Task: estimate the DFT (r2SCAN) result for a-Si0.78Mg0.22O0.817N0.642 (remark: a learned potential made the glass).
Answer: static dielectric constant 7.688

Q: What does DFT (r2SCAN) give for a chemically disordered alloy of V0.75Al0.25B2 (space group P6/mmm, no. 191)?
A: The mean nearest neighbour distances (V–B) is 2.31 Å and the mean nearest neighbour distances (Al–B) is 2.31 Å.

Task: estimate the DFT (r2SCAN) result for Zr2NiPtCu2In2 (space group P-4m2, no. 115).
Answer: states at Fermi level with spin-orbit coupling 0.36 per eV per atom

Q: What does r²SCAN+rVV10 give for R-3c Ga2O3(10-11) on P63mc BeO(10-10)?
A: The shortest distance across is 1.62 Å.

Q: What does r²SCAN+rVV10 give for Au2Zn3 (space group Cmcm, no. 63)?
A: The bulk modulus is 134 GPa.

Q: What does DFT (r2SCAN) give for SrNiCuSi2 (space group I-4m2, no. 119)?
A: The states at the Fermi level per eV per atom of its element (Sr 4d) is 0.48, the states at the Fermi level per eV per atom of its element (Ni 3d) is 0.76, the states at the Fermi level per eV per atom of its element (Cu 3d) is 0.16 and the states at the Fermi level per eV per atom of its element (Si 3p) is 0.47.

Task: estimate the DFT (r2SCAN) result for the (10-10) surface plane of Zr5MnSb3 (space group P-62m, no. 189) (outermost layer Sb, subsurface Sb and 2 Zr).
Answer: moment within spheres of topmost atoms (Mn) 3.15 μB

Q: What does HSE06 + SOC give for conduction-band electrons in mullite-type Bi2Ga4O9?
A: The Seebeck coefficient at 300 K (doping 1e+18 per cm³) is -461 μV/K, the Seebeck coefficient at 300 K (doping 1e+19 per cm³) is -267 μV/K, the Seebeck coefficient at 300 K (doping 1e+20 per cm³) is -104 μV/K and the Seebeck coefficient at 300 K (doping 1e+21 per cm³) is -30 μV/K.

Task: estimate the DFT (r2SCAN) result for YIn5 (space group Cmmm).
Answer: plasma frequency 5.79 eV, rms Fermi velocity 8.38 ×10⁵ m/s, resistivity times mean free path 13.3 ×10⁻¹⁶ Ω m², lowest plasma frequency 5.31 eV, highest plasma frequency 6.35 eV and resistivity times mean free path along best axis 11.8 ×10⁻¹⁶ Ω m²

Q: What does rVV10 give for CoSnBi (space group R-3m)?
A: The lowest optical phonon at the zone centre (negative if imaginary) is 56.07 cm⁻¹.

Task: estimate the hybrid DFT (HSE06) result for Zr3TiF15 (space group C2/c, no. 15).
Answer: sizes of the largest moments within atomic spheres (Ti) 0.73 μB

Task: estimate the r²SCAN + SOC result for HoAuGe (space group P63mc) (remark: The undoped crystal's own electrons and holes change the coefficient by 10 μV/K or more up to 10²⁰ per cm³ at 300 K, up to 10²⁰ at 600 K and up to 10²⁰ at 900 K, and the second set's often at heavier doping and lower temperature too. Those values, of which some even have their sign reversed, hang on the overlap, and on giving electrons and holes the same relaxation time. r2SCAN can close a real gap. In the DFT code and without spin-orbit coupling, HSE06 gives these bands no gap).
Answer: undoped conductivity over relaxation time (300 K) 26 ×10¹⁸ per Ω m s, undoped conductivity over relaxation time (600 K) 30 ×10¹⁸ per Ω m s and undoped conductivity over relaxation time (900 K) 36 ×10¹⁸ per Ω m s